Calculations on CSi3 (P3m1) with r2SCAN yield a volume of the conventional unit cell of 59.12 Å³, a number of formula units Z of 1 and a volume per atom of 14.78 Å³.
With PBE, we obtain for zinc-blende aluminum phosphide a unit cell volume (Z = 4) of 166.9 Å³.
Calculations on SrCuSF (P4/nmm) with PBEsol yield a cell volume V (Z = 2) of 129.9 Å³.
Calculations on CoPdCu (Imm2) with PBEsol yield a unit cell volume (6 atoms) of 73.59 Å³.